Simulation summary

HSE06 run on Cs2TeBr4I2 in I4/mmm finished: average electron effective mass = 0.42 m₀
r2SCAN+rVV10 run on Ba2PdSn in R3m finished: ρ_calc = 4.89 g/cm³